Calculated properties

r²SCAN+rVV10 gives GdTmAg2Te4 (gadolinium thulium silver telluride) (Cmm2) a distance to the next valence band of its spin of 0.19 eV.
HISS+SOC predicts that the (010) surface of BeCdHgTe3 (Cm) (4.3 Å film) has a theoretical smallest direct gap of 2.886 eV.
r²SCAN gives F2Ge2O3 (P-1) an energy of formation of -2.0 eV/atom.
r²SCAN predicts that C4N2Ta3Ti3 (P-3m1) has a density of 10.10 g/cm³, an energy above competing phases of 29 meV/atom, a cohesive energy of 7.66 eV/atom and a states at Fermi level of 0.36 per eV per atom.
r²SCAN+rVV10 shifted to the HSE06 gap predicts that C7H8N2OS (P21/c) has a refractive index at long wavelengths of 1.78, an electronic permittivity of 3.17, a refractive index at 589 nm of 1.82, a birefringence at long wavelengths of 0.266, a birefringence at 589 nm of 0.306 and a Abbe number of 24.
r²SCAN predicts that a neutral As vacancy (VAs) in famatinite-type AsCu3Se4 (As-rich) has a defect formation energy of 1.6 eV.
r²SCAN+rVV10 gives Tl2MgSnSe4 (I-42m) a distance to the next valence band of 0.80 eV.
r²SCAN predicts that Zr2MnIr3 intermetallic (R-3m) has a sizes of spin moments (with spin-orbit coupling, Mn) of 3.20 μB.
HSE06 gives the (110) surface of MgNbZn2 (P4/mmm) (4.1 Å film) a theoretical band gap of 0.0 eV.
r²SCAN gives Ta2VRu5 (Pbam) a density of states within about 0.4 eV of the Fermi level of 0.496 states/eV per atom.
r²SCAN predicts that Ag4CuTe3Se8 (C2/m) has a nearest neighbours (Cu–Se) of 2.45 Å, a nearest neighbours (Ag–Se) of 2.55 Å and a nearest neighbours (Te–Se) of 2.79 Å.
r²SCAN + spin-orbit coupling gives n-type conduction in Cu2InGaTe4 (copper indium gallium telluride) (I-4) (remark: The undoped crystal's own electrons and holes change the coefficient by 10 μV/K or more up to 10¹⁸ per cm³ at 900 K, and the second set's often at heavier doping and lower temperature too. Those values hang on the gap, and on giving electrons and holes the same relaxation time. r2SCAN usually makes a gap too narrow. HSE06 gives these bands a gap of 1.00 eV) a Seebeck coefficient at 600 K (doping 1e+18 per cm³) of -326 μV/K, a Seebeck coefficient at 600 K (doping 1e+19 per cm³) of -204 μV/K and a Seebeck coefficient at 600 K (doping 1e+20 per cm³) of -144 μV/K.
LDA gives Zn2Ga3ScO8 (R-3m) (remark: doubtful: it includes the strain energy of another functional's geometry) an energy of formation of -2.4 eV/atom.
r²SCAN+rVV10 predicts that BaIn2P2 (barium indium phosphide) (P21/c) has a distance to the next valence band of 0.19 eV.
HSE06 gives Sr2SnSi2 (strontium tin silicide) (P2/m) a density of states within about 0.4 eV of the Fermi level of 0.306 states/eV per atom and a highest zone-centre vibration of the computed cell of 436.9 cm⁻¹.
r²SCAN+rVV10 gives Cs3BP2 (C2/c) (at 300 K) a lattice thermal conductivity of 0.52 W/(m K), an isotopically pure lattice thermal conductivity of 0.53 W/(m K), a lattice thermal conductivity in 100 nm grains of 0.42 W/(m K), a lattice thermal diffusivity of 0.51 mm²/s and an isochoric heat capacity of 1.03 MJ/(m³ K).
r²SCAN+rVV10 gives Pm-3m RbHgF3(110) on Pm-3m LaAlO3(110) a work of separation of 1.69 J/m², a shortest distance across of 1.84 Å and an interface dipole of -1.02 eV.
HSE06 gives a Se-on-O substitution (SeO) (5-fold site) in Ba2SrWO6 (barium strontium tungsten oxide) (C2/m) (1-in-24 replacement) a substitution energy of 3.5 eV.
r²SCAN gives BaPdAu (P-6m2) a width of hyperbolic range of 0.06 eV and a mean interband ε2 from 800 to 2500 nm of 7.5.
r²SCAN gives Mn2Fe3Pt2Pd intermetallic (Pmm2) (remark: not the ground state; doubtful: it relaxed to a cell whose proportions differ from the given one's by over 8%) a volume of 14 Å³/atom.
GGA-PBEsol predicts that Li2LaBiTe4 (P2/m) has a mean electron mass of 0.26 m_e.
HSE06 predicts that RhPt6Ag intermetallic (P4/mmm) has a theoretical band gap of 0.0 eV.
r²SCAN gives the (011) surface of CuPS (Pnma) a work function of 5.3 eV.
r²SCAN+rVV10 gives Br2ClNY2 (C2/m) (T/K = 600) a median speed (heat carriers along the best direction) of 1.9 km/s and a median lifetime (heat carriers along the best direction) of 4.4 ps.